Compound & Symmetry & Method & Volume [Å³ per atom] \\
\hline
V$_3$Cr$_5$ & P4/mmm, tetragonal & DFT-PBEsol & 12 \\